With PET-OMAD-S (machine-learned potential), we obtain for V4C (space group I41/amd) a lowest Γ-point phonon frequency excluding acoustic modes (imaginary reported as negative) of 74.61 cm-1.

Calculations on InB3P3Sb (space group P3m1) with SevenNet-0 (machine-learned potential) yield a lowest Γ-point phonon frequency excluding acoustic modes (imaginary reported as negative) of 47.07 cm-1.

Calculations on Hf4Cr (space group I4/m) (on the lattice of Hf4W) with DFT (r2SCAN) yield a lowest Γ-point phonon frequency excluding acoustic modes (imaginary reported as negative) of 24.83 cm-1.

Calculations on In2AlN3 (space group P3m1) (-1% biaxial strain in the (0001) plane) with DFT (PBEsol) yield a lowest Γ-point phonon frequency excluding acoustic modes (imaginary reported as negative) of 67.88 cm-1, a directionally averaged lattice thermal conductivity κL at 300 K of 59.84 W/m·K, a lattice thermal conductivity κ⊥ (normal to c) at 300 K of 68.26 W/m·K, a c-axis lattice thermal conductivity at 300 K of 42.99 W/m·K and an orientation-averaged phonon thermal conductivity at 300 K for isotopically pure material of 60.27 W/m·K.

Calculations on AgLi2NaI4 (space group I-42m) (-1.5% axial strain in the [110] direction) with DFT (PBEsol) yield a lowest Γ-point phonon frequency excluding acoustic modes (imaginary reported as negative) of 31.64 cm-1, a mean electronic dielectric constant ε∞ of 3.517 and a n∞ (orientational average) of 1.875.

Calculations on Cd2CaRb2O4 (space group C2/m) with DFT (PBEsol) yield a lowest Γ-point phonon frequency excluding acoustic modes (imaginary reported as negative) of 67.74 cm-1, a mean electronic dielectric constant ε∞ of 3.972 and a n∞ (orientational average) of 1.993.

With DFT-LDA, we obtain for Cs2SCl4Br2 (space group I4/mmm) a lowest Γ-point phonon frequency excluding acoustic modes (imaginary reported as negative) of 59.02 cm-1.

Calculations on 1T-titanium(IV) sulfide with vdW-DF-cx yield a lowest Γ-point phonon frequency excluding acoustic modes (imaginary reported as negative) of 169.4 cm-1.

Calculations on CuGeNS (space group P63mc) with DFT (PBEsol) yield a lowest Γ-point phonon frequency excluding acoustic modes (imaginary reported as negative) of -179.7 cm-1.

Calculations on AlMgBa (space group I4/mmm) with PET-OMAD-S (machine-learned potential) yield a lowest Γ-point phonon frequency excluding acoustic modes (imaginary reported as negative) of 64.27 cm-1.

With CHGNet 0.3.0 (machine-learned potential), we obtain for Cu3BaO4 (space group Cmmm) a lowest Γ-point phonon frequency excluding acoustic modes (imaginary reported as negative) of 47.32 cm-1.

With DFT (PBEsol), we obtain for tungsten triselenide (WSe3) (space group Im-3) (-3% biaxial strain in (001), no Poisson relaxation) a lowest Γ-point phonon frequency excluding acoustic modes (imaginary reported as negative) of 92.78 cm-1.

Calculations on vacancy-ordered double perovskite Cs2SnBr6 (space group Fm-3m) with DFT (r2SCAN) yield a lowest Γ-point phonon frequency excluding acoustic modes (imaginary reported as negative) of 33.10 cm-1, a mean electronic dielectric constant ε∞ of 3.194, a n∞ (orientational average) of 1.787 and an optical anisotropy Δn (ne − no) of 0.000.

Calculations on SnInAg (space group I4mm) with DFT (PBEsol) yield a lowest Γ-point phonon frequency excluding acoustic modes (imaginary reported as negative) of 45.27 cm-1.

Calculations on aluminum antimonide (AlSb) (space group P63/mmc) with DFT (r2SCAN) yield a lowest Γ-point phonon frequency excluding acoustic modes (imaginary reported as negative) of 111.7 cm-1.

With AM05, we obtain for ordered Cd0.75Hg0.25S (space group R3m) a lowest Γ-point phonon frequency excluding acoustic modes (imaginary reported as negative) of 26.95 cm-1.